Free carriers (electrons) in lanthanum tantalum oxide LaTa₃O₉ (space group Pnma) was studied in HSE06 + spin-orbit coupling, where its Seebeck coefficient at 300 K (doping 1e+18 per cm³) equals -675 μV/K, its Seebeck coefficient at 300 K (doping 1e+19 per cm³) equals -476 μV/K, its Seebeck coefficient at 300 K (doping 1e+20 per cm³) equals -278 μV/K and its Seebeck coefficient at 300 K (doping 1e+21 per cm³) equals -79 μV/K. Holes in the valence band of magnesium molybdenum oxide Mg₃MoO₆ (space group R3) was studied in r2SCAN + spin-orbit coupling, where its Seebeck coefficient at 300 K (doping 1e+18 per cm³) equals 701 μV/K, its Seebeck coefficient at 300 K (doping 1e+19 per cm³) equals 504 μV/K, its Seebeck coefficient at 300 K (doping 1e+20 per cm³) equals 314 μV/K and its Seebeck coefficient at 300 K (doping 1e+21 per cm³) equals 161 μV/K. Free carriers (electrons) in LiAlP₂S₆ (space group C2/c) was studied in r2SCAN + spin-orbit coupling, where its Seebeck coefficient at 300 K (doping 1e+18 per cm³) equals -624 μV/K, its Seebeck coefficient at 300 K (doping 1e+19 per cm³) equals -426 μV/K, its Seebeck coefficient at 300 K (doping 1e+20 per cm³) equals -229 μV/K and its Seebeck coefficient at 300 K (doping 1e+21 per cm³) equals -54 μV/K. Within HSE06 + spin-orbit coupling, holes in the valence band of magnesium zinc sulfide MgZnS₂ (space group Pmc2₁) is found to have a Seebeck coefficient at 300 K (doping 1e+18 per cm³) of 604 μV/K, a Seebeck coefficient at 300 K (doping 1e+19 per cm³) of 408 μV/K, a Seebeck coefficient at 300 K (doping 1e+20 per cm³) of 222 μV/K and a Seebeck coefficient at 300 K (doping 1e+21 per cm³) of 90 μV/K. Within r2SCAN + spin-orbit coupling, holes in the valence band of famatinite Cu₃SbS₄ (remark: The undoped crystal's own electrons and holes change the coefficient by 10 μV/K or more up to 10²¹ per cm³ at 300 K, up to 10²¹ at 600 K and up to 10²¹ at 900 K, and the second set's often at heavier doping and lower temperature too. Those values hang on the overlap, and on giving electrons and holes the same relaxation time. r2SCAN can close a real gap. HSE06 gives these bands a gap of 0.43 eV) is found to have a Seebeck coefficient at 300 K (doping 1e+18 per cm³) of 32 μV/K, a Seebeck coefficient at 300 K (doping 1e+19 per cm³) of 32 μV/K, a Seebeck coefficient at 300 K (doping 1e+20 per cm³) of 40 μV/K and a Seebeck coefficient at 300 K (doping 1e+21 per cm³) of 48 μV/K. Electrons in rock-salt MgS (space group Fm-3m) was studied in r2SCAN + spin-orbit coupling, where its Seebeck coefficient at 300 K (doping 1e+18 per cm³) equals -458 μV/K, its Seebeck coefficient at 300 K (doping 1e+19 per cm³) equals -264 μV/K, its Seebeck coefficient at 300 K (doping 1e+20 per cm³) equals -100 μV/K and its Seebeck coefficient at 300 K (doping 1e+21 per cm³) equals -25 μV/K. Within HSE06 + spin-orbit coupling, holes in the valence band of Li₃VO₄·8H₂O (space group P1) (remark: The holes are so heavy that they may hop rather than move in bands, which the calculation assumes) is found to have a Seebeck coefficient at 300 K (doping 1e+18 per cm³) of 770 μV/K, a Seebeck coefficient at 300 K (doping 1e+19 per cm³) of 572 μV/K, a Seebeck coefficient at 300 K (doping 1e+20 per cm³) of 374 μV/K and a Seebeck coefficient at 300 K (doping 1e+21 per cm³) of 179 μV/K. Holes in Ba2YCu5S6 (space group C2/m) was studied in HSE06 + spin-orbit coupling, where its Seebeck coefficient at 300 K (doping 1e+18 per cm³) equals 498 μV/K, its Seebeck coefficient at 300 K (doping 1e+19 per cm³) equals 303 μV/K, its Seebeck coefficient at 300 K (doping 1e+20 per cm³) equals 137 μV/K and its Seebeck coefficient at 300 K (doping 1e+21 per cm³) equals 51 μV/K. Within HSE06 + spin-orbit coupling, free carriers (electrons) in Ba₃Ir(CN)₃ (space group P6₃/m) is found to have a Seebeck coefficient at 300 K (doping 1e+18 per cm³) of -444 μV/K, a Seebeck coefficient at 300 K (doping 1e+19 per cm³) of -251 μV/K and a Seebeck coefficient at 300 K (doping 1e+20 per cm³) of -93 μV/K. Within r2SCAN + spin-orbit coupling, holes in the valence band of β-bismuth triborate (space group P2₁/c) is found to have a Seebeck coefficient at 300 K (doping 1e+18 per cm³) of 614 μV/K, a Seebeck coefficient at 300 K (doping 1e+19 per cm³) of 416 μV/K, a Seebeck coefficient at 300 K (doping 1e+20 per cm³) of 219 μV/K and a Seebeck coefficient at 300 K (doping 1e+21 per cm³) of 49 μV/K. Within HSE06 + spin-orbit coupling, electrons in Tl3NbS4 (space group I-43m) is found to have a Seebeck coefficient at 300 K (doping 1e+18 per cm³) of -487 μV/K, a Seebeck coefficient at 300 K (doping 1e+19 per cm³) of -292 μV/K, a Seebeck coefficient at 300 K (doping 1e+20 per cm³) of -122 μV/K and a Seebeck coefficient at 300 K (doping 1e+21 per cm³) of -59 μV/K. Holes in the valence band of Ag₂Al₂TeS₃ (space group C2) was studied in r2SCAN + spin-orbit coupling, where its Seebeck coefficient at 300 K (doping 1e+18 per cm³) equals 704 μV/K, its Seebeck coefficient at 300 K (doping 1e+19 per cm³) equals 506 μV/K, its Seebeck coefficient at 300 K (doping 1e+20 per cm³) equals 313 μV/K and its Seebeck coefficient at 300 K (doping 1e+21 per cm³) equals 142 μV/K.